{"compound": "AgRh₅S₈", "space_group": "F-43m, No. 216", "method": "DFT-HSE06", "calculated E_g [eV]": 0.00}